MoBr3 (space group Pm-3m) by SCAN (remark: not the ground state; doubtful: the result may owe much to the strain of another method's geometry) → net magnetic moment 3.0 μB/formula unit